DFT results

Task: estimate the r2SCAN+rVV10 with HSE06 band edges result for Zr_In in tetragonal SnIn₂MgAs₄ (space group I-42m).
Answer: (+1/0) donor level above the valence band 0.91 eV and (+1/0) donor level below the conduction band 0.01 eV